Crystal	Symmetry	Functional	Remark	Result
Al2Zn3Te6	#5	DFT-r2SCAN	-	magnetic moment 0.00 μB per formula unit
ScHoS3	#155	DFT-r2SCAN	4f moments left out	total magnetic moment 0.00 μB/formula unit
FeCrO4H2	#4	r2SCAN+U	-	net magnetic moment 0.00 μB/formula unit
Os4WTa3Ti2	#166	DFT-PBE	-	magnetic moment per formula unit 0.00 μB